RbGaGeCl6 (P312) by SCAN+rVV10 -> volume of the conventional unit cell (9 atoms) 265.0 Å³
NaMgAsTe3 (P2_1/m) by r2SCAN+rVV10 -> unit cell volume 359.9 Å³, number of formula units Z 2
cubic Laves phase SrPd2 by r2SCAN+rVV10 -> cell volume V 480.3 Å³, number of formula units Z 8
B2 ScAu by DFT-PBEsol -> cell volume V 37.78 Å³, number of formula units Z 1
La-Fe compound La3Fe (P-1) by DFT (r2SCAN) -> cell volume V 247.2 Å³, number of formula units Z 2
W-Ta-Co compound WTaCo6 (P-6m2) by MACE-MPA-0 (machine-learned potential) -> conventional cell volume 95.36 Å³, number of atoms in the cell 8
YGeTe (P4/nmm) by DFT-PBE -> volume of the unit cell 153.2 Å³, number of atoms in the cell 6, volume per atom 25.53 Å³
Al8Si15As9 (P-4m2) by DFT (r2SCAN) -> cell volume 688.3 Å³, number of atoms in the cell 32, volume per atom 21.51 Å³